Q: What does r²SCAN give for ErNi9In2 [P4/mbm]?
A: The modulus of rigidity (G) is 68.7 GPa, the Young's modulus E is 180 GPa, the Poisson ratio (ν) is 0.31, the density ρ is 9.64 g/cm³, the bulk modulus B is 159 GPa and the A^U is 0.12.